Computed values

Task: estimate the r2SCAN result for Zr2Nb3Al intermetallic (P63/mmc) (remark: the magnetic order is undecided).
Answer: net moment per formula unit 0.46 μB

Task: estimate the LDA result for MAX-phase V2GeC.
Answer: net moment per formula unit 0.00 μB

Task: estimate the PBE result for the terbium nickel silicide TbNi2Si2 (I4/mmm) (remark: 4f moments left out).
Answer: magnetic moment per formula unit 0.00 μB

Q: What does r2SCAN+U give for the iron chromium oxide Fe3Cr7O16 (Pm)?
A: The total spin moment per formula unit is 4.00 μB.

Task: estimate the r2SCAN result for Sc2HfZr4Ti intermetallic (P4/mmm).
Answer: total magnetic moment per formula unit 0.00 μB

Q: What does r2SCAN give for the strontium titanium oxide SrTi5O11 (Pnma)?
A: The total moment μ_tot is 0.00 μB per formula unit.

Q: What does vdW-DF-cx give for MnNiSe2S2 (Cm) (remark: another spin order may be lower)?
A: The net moment is 2.41 μB/formula unit.

Q: What does PBEsol give for the cerium gadolinium oxide Ce2GdO3 (P-3m1) (remark: another spin order may be lower)?
A: The total magnetic moment is 6.68 μB per formula unit.